formula & space group & system & theory & work function [eV] \\
\hline
LuAgGe (30-31) surface & P-62m, hexagonal & - & r²SCAN & 3.95 \\
Hf6Co16Si7 & Fm-3m & (110) surface, ending in half a plane of Co over Hf2Co8Si3 & r²SCAN & 4.26 \\
ZrAgAl (110) surface & Cmcm, orthorhombic & 9.1 Å film & r²SCAN+SOC & 3.26 \\
Pt3Zn2Ga & P4/mmm & (001) surface & r²SCAN+rVV10 & 4.45 \\
YbAgSi & P-62m & (11-21) surface, ending in 2 Si over 2 Yb & r²SCAN & 3.97 \\
ZrMn$_{4}$Al$_{8}$ (101) surface & I4/mmm, tetragonal & terminated by a half layer of Al over Al and Mn$_{2}$Al$_{2}$ & r²SCAN & 4.26 \\
Zr$_{2}$WSi$_{2}$ (100) surface & P4/mbm, tetragonal & terminated by a half layer of W over Si & r²SCAN & 4.00 \\
Pt$_{2}$PdAl (111) surface & Fmmm, orthorhombic & terminated by Pt over PtAl & r²SCAN & 5.05 \\
RbTiTe$_{2}$ (10-14) surface & R-3m, rhombohedral & - & r²SCAN+rVV10 & 3.45 \\
B2 FeCo (111) surface & - & terminated by a half layer of Fe over Co & r²SCAN & 4.09 \\
ZrIn (110) surface & P4/mmm, tetragonal & - & r²SCAN & 3.93 \\
CoCu$_{3}$Sn$_{6}$ (001) surface & P2$_{1}$/c, monoclinic & 9.1 Å film & r²SCAN+rVV10 & 4.28 \\